orthorhombic Sn2RhLa(131) surface (space group Cmcm), Rh-terminated, with Sn beneath by r2SCAN -> work function φ 3.92 eV